1. Rb3VTeSe3 (space group Pnma, No. 62): r2SCAN+rVV10 volume of the conventional unit cell (Z = 4) 1122 Å³
2. HPbOI (space group C2/m, No. 12): LDA conventional cell volume 319.6 Å³, number of formula units Z 4